AgNbF6 (P42/mcm) | r2SCAN+rVV10 | unit cell volume 227.7 Å³ | number of atoms in the cell 16
(NO2)ClF4 (I4/mcm) | r2SCAN+D4 | unit-cell volume 448.0 Å³ | number of atoms in the cell 32
monoclinic HfNbNiGe2 (C2/m, no. 12) | DFT (r2SCAN) | cell volume (20 atoms) 313.8 Å³ | volume per atom 15.69 Å³
K5NaSe3 (P-62m) | DFT (r2SCAN) | unit-cell volume 327.3 Å³ | number of formula units Z 1 | volume per atom 36.37 Å³
hexagonal Ti3Fe3As2P (P-6, no. 174) | DFT (PBEsol) | volume of the conventional unit cell 115.0 Å³ | number of atoms in the cell 9
orthorhombic Fe2ReIn (Cmcm, no. 63) | DFT (r2SCAN) | unit cell volume (Z = 16) 1033 Å³ | volume per atom 16.14 Å³
monoclinic SrH2Cl2 (C2/m, no. 12) | r2SCAN+rVV10 | unit cell volume 234.3 Å³ | number of atoms in the cell 10
tetragonal CdInGaSe4 (I-4, no. 82) | DFT (r2SCAN) | unit-cell volume 383.9 Å³ | number of formula units Z 2
L10 CoNi | MEAM (force field) | volume of the unit cell 22.03 Å³ | number of formula units Z 1
hexagonal Hf3Ti3In2B (P-62m, no. 189) | DFT (PBEsol) | cell volume 163.3 Å³ | number of formula units Z 1
tetragonal Ag2Cu2BiSb (P-4m2, no. 115) | DFT (PBEsol) | conventional cell volume 118.1 Å³ | number of formula units Z 1 | volume per atom 19.68 Å³
orthorhombic sodium hydroxide (NaOH) (Pbcm, no. 57) | DFT (r2SCAN) | cell volume 113.6 Å³ | number of atoms in the cell 12
hexagonal NaSrSb (P63/mmc, no. 194) | DFT (PBEsol) | volume of the unit cell 185.6 Å³ | number of atoms in the cell 6
orthorhombic Sr2Cu2O5 (Pmma, no. 51) | DFT (r2SCAN) | cell volume V 226.3 Å³ | number of formula units Z 2
rhombohedral CaNi3 (R-3m, no. 166) | r2SCAN+rVV10 | unit cell volume (hexagonal axes) 504.0 Å³ | number of formula units Z 9
Li2TiN2 (P-3m1) | DFT (r2SCAN) | cell volume V (Z = 1) 44.15 Å³
tetragonal Re2Ni3Ir4 (P4/mmm, no. 123) | DFT (r2SCAN) | conventional cell volume 236.7 Å³ | number of atoms in the cell 18
tetragonal NaBaAg2Te4 (P4mm, no. 99) | r2SCAN+rVV10 | cell volume 231.9 Å³ | number of atoms in the cell 8
spinel zinc thioaluminate | DFT (LDA) | unit cell volume (Z = 8) 987.5 Å³ | volume per atom 17.63 Å³
orthorhombic AuNa2AsS4 (Pmn21, no. 31) | PET-OMat-S (machine-learned potential) | unit cell volume 393.3 Å³ | number of atoms in the cell 16
monoclinic PbSnO4 (P2/c, no. 13) | r2SCAN+rVV10 | unit cell volume 151.8 Å³ | number of atoms in the cell 12 | volume per atom 12.65 Å³
gallium antimonide (GaSb) | vdW-DF-C09 | unit cell volume (Z = 4) 234.7 Å³
orthorhombic K2Mg3GeP4 (C222, no. 21) | PBEsol+D3(BJ) | unit cell volume (20 atoms) 448.2 Å³
Fe2P-type Pt2Ge | optB86b-vdW | unit cell volume 139.9 Å³ | number of atoms in the cell 9
rhombohedral Ca2Pt3Si (R-3m, no. 166) | r2SCANh | volume of the conventional unit cell (hexagonal axes) 320.9 Å³ | number of formula units Z 3 | volume per atom 17.83 Å³
Fe5RhNi2 (I4/mmm) | MACE-MPA-0 (machine-learned potential) | unit cell volume 193.5 Å³ | number of formula units Z 2
CoP2 (Pnnm) | DFT (r2SCAN) | cell volume (6 atoms) 77.76 Å³
bcc vanadium | DFT (PBE) | volume of the conventional unit cell 27.11 Å³ | number of atoms in the cell 2
tetragonal barium aluminum tantalate (Ba2AlTaO6) (P4/mmm, no. 123) | LAK | cell volume (10 atoms) 131.8 Å³ | volume per atom 13.18 Å³
monoclinic MgZn2CdSTe3 (Pm, no. 6) | PET-MAD-S 1.6+D3(BJ) (machine-learned potential) | volume of the conventional unit cell 225.9 Å³ | number of formula units Z 1 | volume per atom 28.24 Å³
monoclinic Mo4Te5S3 (Cm, no. 8) | r2SCAN+rVV10 | conventional cell volume 550.1 Å³ | number of formula units Z 2
orthorhombic CrOF (Pmn21, no. 31) | r2SCAN+U | unit cell volume 63.06 Å³ | number of atoms in the cell 6 | volume per atom 10.51 Å³